Simulation summary

crystal	symmetry	functional	remark	result
ScPdSn	P6_3mc	optPBE-vdW	-	unit cell volume (6 atoms) 121.7 Å³
Ga3As2Sb	I-4m2	SevenNet-l3i5 (machine-learned potential)	-	unit cell volume (Z = 2) 307.6 Å³; volume per atom 25.63 Å³
Ge6S5Se	P2/m	DFT-PBEsol	-	unit cell volume (Z = 1) 232.4 Å³; volume per atom 19.36 Å³
CsCuCl3	I4/mcm	r2SCAN+rVV10	-	unit cell volume 504.0 Å³; number of formula units Z 4
Zr2Ni3Be14	R-3m	DFT-r2SCAN	-	unit cell volume (hexagonal axes) 564.3 Å³; number of formula units Z 3
Th(TeO3)2	P2_1/c	DFT-r2SCAN	-	unit cell volume 585.7 Å³; number of formula units Z 4
LiNbPtHg	F-43m	DFT (LDA)	-	unit cell volume 245.9 Å³; number of formula units Z 4; volume per atom 15.37 Å³
FeTiO3	Cc	r2SCAN+U	-	unit cell volume 210.6 Å³; number of atoms in the cell 20
BiSe2	C2/m	r2SCAN+rVV10	-	unit cell volume (Z = 4) 335.3 Å³
In4La2PtLi	Pm	MACE-MPA-0 (machine-learned potential)	-	unit cell volume 195.7 Å³; number of atoms in the cell 8
Ag	Im-3m	DFT-PBE	-	unit cell volume 35.86 Å³; number of atoms in the cell 2; volume per atom 17.93 Å³
CoO	Cmc21	DFT-PBEsol	-	unit cell volume 83.25 Å³; number of formula units Z 4
BaZrIr6Si4	P6/mmm	DFT-PBEsol	-	unit cell volume 195.5 Å³; number of formula units Z 1
ordered Ge0.375Si0.625	P3m1	PET-OMAD-S (machine-learned potential)	-	unit cell volume (8 atoms) 167.4 Å³
Ag2Zn2Fe(PO4)3	Cc	r2SCAN+U	-	unit cell volume (80 atoms) 886.4 Å³
MgAsF5	Immm	DFT-PBEsol	-	unit cell volume 190.2 Å³; number of atoms in the cell 14
Li2S	P6_3/mmc	DFT-r2SCAN	-	unit cell volume 84.84 Å³; number of formula units Z 2
Sc3As2S	P-3m1	SevenNet-l3i5 (machine-learned potential)	-	unit cell volume (Z = 1) 119.2 Å³; volume per atom 19.87 Å³
TaCo4Al5	P4/mmm	HISS	-	unit cell volume 119.8 Å³; number of atoms in the cell 10; volume per atom 11.98 Å³
Li5RhO4	P2/m	DFT-r2SCAN	-	unit cell volume (10 atoms) 83.50 Å³; volume per atom 8.350 Å³
ZrPtS3Se	Cm	r2SCAN+rVV10	-	unit cell volume (12 atoms) 263.1 Å³
Co4VGe	Pmc2_1	DFT-PBEsol	doubtful: the cells may differ in a second way, such as a distortion that only some of them made, so their differences needn't come from the stated change	unit cell volume (Z = 2) 130.6 Å³; volume per atom 10.88 Å³
Al2Te5	I4/m	DFT-PBEsol	-	unit cell volume (14 atoms) 426.5 Å³
BeB2N2	Pnnm	DFT-r2SCAN	-	unit cell volume 63.20 Å³; number of formula units Z 2; volume per atom 6.320 Å³